DFT results

Calculations on NiRh6Ir2 (P-1) with DFT (r2SCAN) yield a d ln μ/d ln V of the magnetic moment μ of 5.50 and a bulk modulus of elasticity of 284 GPa. With DFT (r2SCAN), we obtain for TlPd3O4 (Fm-3m, No. 225) a static dielectric constant of 28.4. With SevenNet-l3i5 (machine-learned potential), we obtain for LiLa2CuO2S2 (P-4m2, No. 115) an atomic volume of 17.2 A^3/atom. Calculations on Y3Ir2In3 (P-62m, No. 189) with DFT (r2SCAN) yield a SC gap of 0.28 meV, a relative width of the superconducting gap distribution of 79 %, a London penetration depth λL of 65 nm, a superconducting coherence length of 220 nm, an electronic heat capacity coefficient renormalised by electron-phonon coupling of 18 mJ/(K² mol of formula units) and a density of states at the Fermi level for both spins of 0.58 per eV per atom. Calculations on Pt3Ge (Cmcm) with DFT (r2SCAN) yield a DOS at the Fermi level (SOC included) of 0.48 per eV per atom. With HSE06+BSE, we obtain for Li2TaBiO6 (R3, No. 146) (applied [0001]–[11-20] shear of +3%) a binding energy of the first direct exciton of 0.453 eV, a power reflection coefficient at 589 nm of 19.07 % and an optical constant n at 589 nm of 2.551. With r2SCAN with HSE06 band edges, we obtain for a lithium substitutional on zinc in YZnAsO (P4/nmm, No. 129) (under the most favorable growth conditions for the defect) an E_form (EF at midgap) of -0.39 eV. Calculations on Pt6In2N (Fm-3m, No. 225) with PET-OMat-S (machine-learned potential) (remark: doubtful: the cell is unstable against strain in DFT) yield a GH of 7.77 GPa, a Hill-averaged Young's modulus of 22.98 GPa, an elastic stiffness coefficient c11 of 213.8 GPa, an elastic stiffness coefficient c12 of 167.9 GPa, an elastic stiffness coefficient c44 of 2.97 GPa and a Poisson's ratio νH in the Hill approximation of 0.479.